Q: What does DFT-r2SCAN give for Cs2WO4 (space group Fd-3m)?
A: The conventional cell volume (56 atoms) is 1268 Å³.

Q: What does DFT-PBEsol give for cubic K3AgCl4 (space group Pm-3m, no. 221)?
A: The unit cell volume (8 atoms) is 218.4 Å³.

Q: What does MACE-MPA-0+D3(BJ) (machine-learned potential) give for Hf3ZrO8 (space group I-42m)?
A: The unit cell volume is 268.2 Å³ and the number of atoms in the cell is 24.

Task: estimate the DFT (LDA) result for cubic Be2MnCo (space group Fm-3m, no. 225).
Answer: unit cell volume (Z = 4) 138.5 Å³

Q: What does DFT-PBEsol give for rhombohedral NaCu4Bi2 (space group R-3m, no. 166)?
A: The cell volume V (hexagonal axes, Z = 3) is 415.6 Å³ and the volume per atom is 19.79 Å³.

Q: What does r2SCAN+rVV10 give for rhombohedral ordered PbSe0.8Te0.2 (space group R3m, no. 160)?
A: The cell volume V (hexagonal axes) is 1143 Å³ and the number of atoms in the cell is 30.

Task: estimate the r2SCAN+D4 result for monoclinic Hg2WO4 (mercury(I) tungstate) (space group C2/c, no. 15).
Answer: cell volume V (Z = 4) 452.2 Å³

Q: What does DFT (LDA) give for monoclinic CaZn2P (space group Cm, no. 8)?
A: The unit cell volume is 151.9 Å³ and the number of atoms in the cell is 8.